Simulation summary

Q: What does r2SCAN shifted to the HSE06 gap give for AlBiGeO5 [C2/c, #15]?
A: The refractive index at long wavelengths is 2.06, the electronic permittivity is 4.24, the refractive index at 589 nm is 2.11, the birefringence at long wavelengths is 0.059, the birefringence at 589 nm is 0.057 and the Abbe number is 27.

Task: estimate the r²SCAN result for Al8RhY2 [P4/mmm, #123].
Answer: reflectance (450 nm) 60 %, reflectance (550 nm) 56 %, reflectance (633 nm) 54 % and reflectance (650 nm) 54 %

Task: estimate the r2SCAN + spin-orbit coupling result for ScAs3S6 [P2_1/m, #11] (remark: The undoped crystal's own electrons and holes change the coefficient by 10 μV/K or more up to 10¹⁸ per cm³ at 600 K and up to 10¹⁹ at 900 K, and the second set's often at heavier doping and lower temperature too. Those values, of which some even have their sign reversed, hang on the gap, and on giving electrons and holes the same relaxation time. r2SCAN usually makes a gap too narrow. HSE06 gives these bands a gap of 1.25 eV).
Answer: undoped Seebeck coefficient (best conducting, 600 K) -476 μV/K, undoped Seebeck coefficient (best conducting, 900 K) -327 μV/K, undoped Seebeck coefficient (second, 600 K) 74 μV/K, undoped Seebeck coefficient (second, 900 K) 34 μV/K and undoped Seebeck coefficient (third, 900 K) 53 μV/K

Task: estimate the r²SCAN result for GaCuHf [P6_3/mmc, #194].
Answer: electrons per atom (filled shells, Hf 5d) 3.1, band centre from the Fermi level (filled shells, Hf 5d) -2.31 eV, electrons per atom (filled shells, Cu 3d) 9.6, band centre from the Fermi level (filled shells, Cu 3d) -3.46 eV, electrons per atom (filled shells, Ga 4s) 1.2 and band centre from the Fermi level (filled shells, Ga 4s) -7.04 eV

Q: What does r²SCAN give for the 119Sn Mössbauer spectrum of Hf6Sn2Si [P-62m]?
A: The isomer shift against CaSnO3 or SnO2 (Sn) is 1.62 mm/s, the quadrupole splitting (Sn) is -0.83 mm/s, the field gradient Vzz (Sn) is 10.0 ×10²¹ V/m² and the field gradient's asymmetry (Sn) is 0.00.

Task: estimate the r²SCAN result for AlLi5O4 [Pbca, #61].
Answer: field gradient Vzz (Al) -1.33 ×10²¹ V/m², field gradient's asymmetry (Al) 0.41, quadrupole coupling size (Al) 4.72 MHz and highest NQR line (Al) 1.37 MHz

Q: What does r²SCAN give for NaUO5B(100) surface [Pbcm, #57] (Na-terminated, with O beneath)?
A: The surface energy is 0.40 J/m2.

Task: estimate the r2SCAN+rVV10 with HSE06 band edges result for a P atom occupying a Si lattice site in orthorhombic SiSe2.
Answer: unpaired electrons (charge +1) 0.00, unpaired electrons (charge 0) 1 and unpaired electrons (charge -1) 0.00

Task: estimate the r²SCAN result for La4AgN [Pmmn].
Answer: interband ε2 (3 eV) 6.4 and interband ε2 (5 eV) 4.4

Task: estimate the r²SCAN result for Ra3Tc2O9 [R-3m].
Answer: mean field temperature 399 K, Curie Weiss temperature 399 K and magnon bandwidth 417 meV

Task: estimate the r²SCAN result for SnScCuS4 [Imma, #74].
Answer: rms displacement along one axis at 0 K (Cu) 0.052 Å, rms displacement along one axis at 0 K (Sc) 0.049 Å, rms displacement along one axis at 0 K (Sn) 0.038 Å and rms displacement along one axis at 0 K (S) 0.050 Å

Q: What does r²SCAN give for PtPd2Fe3 [Cmmm, #65]?
A: The magnetic moment is 1.77 μB/atom.